First-principles data

crystal	symmetry	system	theory	remark	result
Ca4H5(NH)(NH2)	Cm	-	G0W0 with the Bethe-Salpeter equation (from r2SCAN)	estimated for the indirect exciton, with the direct one at 4.10 eV	calculated optical gap by G0W0 and the Bethe-Salpeter equation 3.17 eV
MgAuZn	Cmcm	-	r²SCAN	-	resistivity times mean free path along worst axis 16.8 ×10⁻¹⁶ Ω m²
MgRh5Zn6	Immm	-	r²SCAN	-	nearest neighbours (Rh–Zn) 2.53 Å; nearest neighbours (Mg–Zn) 2.69 Å
Si0.4375Ge0.5625/Si0.28125Ge0.59375Sn0.125 on Si0.25Ge0.75(110)	-	-	HSE06 + SOC	-	calculated first layer's gap 0.958 eV
KNaNdTaO5	P4/nmm	at 300 K	r²SCAN	-	frequency below which heat is carried (50%) 46 cm-1; frequency below which heat is carried (90%) 259 cm-1
La2MgPd4Sn3	P-4m2	-	r²SCAN	-	reflectance (450 nm) 31 %; reflectance (550 nm) 51 %; reflectance (633 nm) 52 %; reflectance (650 nm) 52 %
PtCu	P4/mmm	-	HSE	-	density of states within about 0.2 eV of the Fermi level 0.444 states/eV per atom; mean Fermi velocity 7.125 10⁵ m/s
Ge3AsP2	C2/m	-	HSE	-	calculated band gap 1.12 eV
RuPt6Ni	P4/mmm	constrained to the RuIr6Ni lattice	SevenNet-0 (machine-learned potential)	-	elastic constant C44 127.5 GPa; Poisson's ratio (Hill average) 0.401; longitudinal speed of sound in a polycrystal 4.695 km/s; transverse speed of sound in a polycrystal 1.905 km/s; elastic Debye temperature 265.9 K
Tl5U2Br12	C2/m	-	r2SCAN+U	-	calculated band gap with spin-orbit coupling 0.00 eV
KSmPdO3	C2/m	300 K	r²SCAN	-	frequency below which heat is carried in 100 nm grains (50%) 68 cm-1; frequency below which heat is carried in 100 nm grains (90%) 326 cm-1
Zr3InN	C2/m	-	r²SCAN	-	elastic constant (C44) 84.7 GPa; elastic constant (C55) 52.8 GPa; elastic constant (C66) 77.5 GPa; elastic constant (C15) -1.5 GPa; elastic constant (C25) -18.1 GPa; elastic constant (C35) -0.4 GPa